| compound | space group | functional | result |
|---|---|---|---|
| ZrNi2Zn20 | Fd-3m, No. 227 | r2SCAN | Zr-4d N(E_F) per eV per Zr atom 1.37; Ni-3d N(E_F) per eV per Ni atom 0.47; Zn-3d N(E_F) per eV per Zn atom 0.007 |
| Cr2FeNi9 | P4/mmm, No. 123 | r2SCAN | Cr-3d N(E_F) per eV per Cr atom 1.61; Fe-3d N(E_F) per eV per Fe atom 0.17; Ni-3d N(E_F) per eV per Ni atom 0.81 |